Calculated properties

With HSE06, we obtain for chalcopyrite AgAlTe<sub>2</sub> a conventional cell volume (16 atoms) of 492.6 Å³ and a volume per atom of 30.79 Å³.
Calculations on orthorhombic NbWS<sub>2</sub>Se<sub>2</sub> (Pmm2) with PBE+D3(BJ) yield a cell volume V of 230.0 Å³ and a number of atoms in the cell of 12.